First-principles data

Q: What does a dielectric-dependent hybrid + spin-orbit coupling give for SrHfO3/LaAl0.5Y0.5O3 on LaAl0.5Y0.5O3(001)?
A: The valence-band edge of SrHfO₃ above that of LaAl₀.₅Y₀.₅O₃ is -0.352 eV, the calculated band gap E_g of SrHfO₃ is 6.319 eV and the calculated band gap E_g of LaAl₀.₅Y₀.₅O₃ is 6.715 eV.

Q: What does DFT-HSE06 give for the Co-Pt-Cu-Au compound Co₂Pt₄CuAu (space group P4mm, tetragonal)?
A: The calculated E_gap is 0.00 eV.

Task: estimate the DFT-PBEsol result for AlGa₆P₆As (space group R3m, rhombohedral) (under an applied pressure of 2 GPa).
Answer: calculated E_gap 1.10 eV

Task: estimate the r2SCAN+U result for a (101̄0)-oriented surface of sodium manganese oxide (Na₆MnO₄) (space group P6₃mc, hexagonal) (terminated by Na over 2 Na).
Answer: magnetic moment within the atomic spheres of the uppermost Mn atoms 3.90 Bohr magnetons